Simulation summary

DFT (r2SCAN) predicts that Cu4MnTe4 [I-42m] has a lowest principal plasma energy of 3.14 eV, a ratio of the two largest principal plasma energies (smaller/larger) of 1, a solar absorptance of a flat surface of 59 %, a daylight transmittance at a film thickness of 10 nm of 58 %, a Q_LSP (−ε′/ε″) at 633 nm of 0.00 and a R(633 nm) of 22 %. DFT-PBEsol predicts that the lanthanum iridium oxide La4Ir6O19 [I23, #197] (wavelength: 633, thickness: 10) has a lowest principal plasma energy of 1.50 eV, a ratio of the two largest principal plasma energies (smaller/larger) of 0.96, a R(633 nm) of 14 %, a Q_LSP (−ε′/ε″) at 633 nm of 0.00, a perceptual lightness L* of 51 and an a* value of -4. DFT (r2SCAN) gives the calcium zirconium nitride CaZr2N3 [C2/m, #12] a lowest principal plasma energy of 4.65 eV, a ratio of the two largest principal plasma energies (smaller/larger) of 0.95, a solar absorptance of a flat surface of 49 %, a daylight transmittance at a film thickness of 200 nm of 26 %, a Q_LSP (−ε′/ε″) at 555 nm of 0.00 and a R(555 nm) of 7 %. DFT (r2SCAN) gives Ba2C6F5Sr [P-6m2, #187] a lowest principal plasma energy of 0.09 eV, a ratio of the two largest principal plasma energies (smaller/larger) of 1, a solar absorptance of a flat surface of 54 %, a daylight transmittance at a film thickness of 10 nm of 98 %, a Q_LSP (−ε′/ε″) at 633 nm of 0.00 and a R(633 nm) of 57 %.